crystal  symmetry  functional  energy of the lowest non-altermagnetic order relative to the lowest altermagnetic order [meV per magnetic atom]
CsCuCoF6  P21  r2SCAN+rVV10  2.3